Task: estimate the PBEsol result for Ba4MgS5 (#166) (in the Ba4MgSe5 lattice) (remark: without LO-TO splitting).
Answer: highest phonon wavenumber at q = 0 (without LO–TO splitting) 259 cm-1

Q: What does MACE-MPA-0 (machine-learned potential) give for CsRbAuBr4 (#47) (remark: without LO-TO splitting)?
A: The highest phonon wavenumber at q = 0 (without LO–TO splitting) is 166 cm-1.